Calculated properties

Crystal & Space group & Functional & Result \\
\hline
MgYPd$_{4}$Pb$_{2}$ & C2/m & r2SCAN & unit cell volume (16 atoms) 304.2 Å³ \\
TaPd4 & I4/m & r2SCAN & unit cell volume 152.7 Å³; number of formula units Z 2 \\
2H-WSe$_{2}$ & - & r²SCAN+rVV10 & unit cell volume 124.6 Å³; number of formula units Z 2 \\
SrAl$_{2}$O$_{4}$ & P2$_{1}$/m & r2SCAN & unit cell volume 155.4 Å³; number of atoms in the cell 14 \\
K$_{3}$NS$_{2}$O$_{6}$·H$_{2}$O & P-1 & r2SCAN & unit cell volume 417.3 Å³; number of formula units Z 2 \\
Ba$_{2}$Sr$_{2}$Mg$_{4}$Si$_{3}$Ge & I4mm & HSE06 & unit cell volume 654.3 Å³; number of atoms in the cell 24 \\
Sc4In2YGaN8 & Immm & PBE & unit cell volume 390.4 Å³; number of formula units Z 2; volume per atom 12.20 Å³ \\
IrBeAl & P4/nmm & r2SCAN & unit cell volume (Z = 2) 72.60 Å³ \\
Cd$_{4}$AgAl$_{3}$ & P4/mmm & HSEsol+SOC & unit cell volume 151.4 Å³; number of formula units Z 1; volume per atom 18.93 Å³ \\
TaNb4 & R-3m & HSE06 & unit cell volume (hexagonal axes) 268.5 Å³; number of formula units Z 3; volume per atom 17.90 Å³ \\
Li$_{2}$SbNbO$_{6}$ & R3 & PBE & unit cell volume (hexagonal axes) 321.6 Å³; number of atoms in the cell 30 \\
ZrTiGe & P-62m & optB88-vdW & unit cell volume 164.7 Å³; number of atoms in the cell 9 \\
Bi2Te3 & R-3m & r²SCAN+D4 & unit cell volume (hexagonal axes, Z = 3) 529.3 Å³ \\
InP & - & r²SCAN+D3(BJ) & unit cell volume (8 atoms) 203.1 Å³; volume per atom 25.39 Å³ \\
ZnSnS3 & R-3 & r²SCAN+D3(BJ) & unit cell volume (hexagonal axes, 30 atoms) 635.9 Å³ \\
CuSb$_{3}$ & R-3m & r²SCAN+rVV10 & unit cell volume (hexagonal axes) 284.6 Å³; number of atoms in the cell 12; volume per atom 23.72 Å³ \\
AcPtAl$_{2}$Ge & I4mm & r2SCAN & unit cell volume 209.9 Å³; number of atoms in the cell 10 \\
Mg2NbN3 & C2/c & PBE & unit cell volume (Z = 4) 252.5 Å³; volume per atom 10.52 Å³ \\
BiNbO$_{4}$ & Cmc2$_{1}$ & PBEsol & unit cell volume 328.5 Å³; number of atoms in the cell 24 \\
Rb2NbSCl5 & I4mm & r²SCANh & unit cell volume 515.5 Å³; number of atoms in the cell 18 \\
CmSiO$_{4}$ & I4$_{1}$/amd & r2SCAN & unit cell volume 307.0 Å³; number of atoms in the cell 24; volume per atom 12.79 Å³ \\
GaS & R-3m & MACE-MPA-0+D3(BJ) (machine-learned potential) & unit cell volume (hexagonal axes, Z = 6) 264.8 Å³; volume per atom 22.07 Å³ \\
Ti$_{2}$VMo$_{2}$ & R-3m & optB88-vdW & unit cell volume (hexagonal axes, Z = 3) 230.8 Å³; volume per atom 15.39 Å³ \\
Be5Pd & F-43m & MACE-MPA-0 (machine-learned potential) & unit cell volume (Z = 4) 214.3 Å³ \\